r²SCAN+rVV10 with HSE06 band edges gives Pnma GdScO3(100) on F-43m ZnS(110) (remark: 4f levels left out) a VBM of GdScO3 relative to ZnS of -1.63 eV and a CBM of GdScO3 relative to ZnS of 1.25 eV.
r²SCAN+rVV10 gives TiSiSe [P4/nmm, #129] an average surface energy γ_avg of the Wulff particle of 0.74 J m⁻², a percentage area of the main crystallographic form in the equilibrium habit of 63 %, an equilibrium morphology flatness of 3.97, an elongation of the equilibrium morphology of 1, a sphericity of the Wulff shape of 0.69 and a formation energy of a 5 nm nanoparticle of -0.841 eV/atom.